Calculated properties

amorphous Sn36In28Zn18Zr18 oxide / r2SCAN+rVV10 (remark: a learned potential made the glass; this method failed its lab check; its conductivities tend to be low) / harmonic (Allen-Feldman) thermal conductivity at 100 K 0.455 W/m·K / harmonic (Allen-Feldman) thermal conductivity at 150 K 0.612 W/m·K / harmonic (Allen-Feldman) thermal conductivity at 200 K 0.723 W/m·K / harmonic (Allen-Feldman) thermal conductivity at 250 K 0.799 W/m·K / harmonic (Allen-Feldman) thermal conductivity at 400 K 0.918 W/m·K / harmonic (Allen-Feldman) thermal conductivity at 500 K 0.953 W/m·K